formula	symmetry	theory	states at the Fermi level [per eV per atom]
ScNi2Ge3	I4/mmm	DFT-r2SCAN	0.48